Calculated properties

Task: estimate the DFT-r2SCAN result for hexagonal Sc2AuAgO4 [P-6m2].
Answer: B0 143 GPa

Q: What does DFT-r2SCAN give for ilmenite CdSnO3 [R-3] (-2.4% biaxial strain in the (10-10) plane)?
A: The static k value is 11.